crystal	symmetry	measured	functional	heat of formation [eV per atom]
trigonal rubidium potassium platinum fluoride (RbKPtF6)	P312	-	SevenNet-0 (machine-learned potential)	-2.09
cubic titanium niobium nitride (Ti3NbN4)	Pm-3m	-	r²SCAN	-1.74
β-lead dioxide	P4_2/mnm	formation enthalpy -66.12 kcal/mol (β, 298 K)	PBE	-0.79
cubic Nb-Ru-Cu compound NbRuCu4	F-43m	-	r²SCAN	-0.03
rhombohedral Ta-Co compound Ta3Co16	R3	-	r²SCAN	0.02
PdHf2Te4	P-3m1	-	r²SCAN+rVV10	-0.80
hexagonal NaAlAsH	P6_3mc	-	PBEsol+D3(BJ)-ATM	-0.40
CuSi2N3	Cmc21	-	r²SCAN+rVV10	-0.92
monoclinic Y-Sc-Rh compound Y4Sc3Rh2	C2/m	-	r²SCAN	-0.43
Ag5FCl4	I4/mmm	-	PBEsol	-0.48
tetragonal magnesium nickel palladium nitride (MgNi2PdN)	P4/mmm	-	r²SCAN	-0.27
RbK2TcO4	I-42m	-	r²SCAN	-1.71